hexagonal cobalt monogermanide in P63/mmc, No. 194, from an initial WZ structure; HSE06 hybrid DFT (remark: doubtful: it includes the strain energy of another functional's geometry); energy relative to the C2/m structure: 568.8 meV/atom